AuInTe2 [P1], (001)-plane biaxial strain: -1.6% by GGA-PBEsol -> lowest optical phonon at the zone centre (negative if imaginary) 19.09 cm⁻¹
ThTlInF6 [P-6], (0001)-plane biaxial strain: -1.5% by GGA-PBEsol -> energy relative to the unstrained cell 2.372 meV/atom, mean in-plane stress, positive in tension -1.514 GPa